DFT results

## intermetallic CaCuGa [Pnma]
r2SCAN results
crystal density: 4.97 g/cc
energy relative to competing phases: -3 meV/atom
atomisation energy per atom: 3.32 eV/atom
electronic DOS g(E_F): 0.41 per eV per atom

## intermetallic CaMg₂Cu₂ [I4/mmm]
r2SCAN results
crystal density: 3.50 g/cc
atomisation energy per atom: 2.72 eV/atom
electronic DOS g(E_F): 0.444 per eV per atom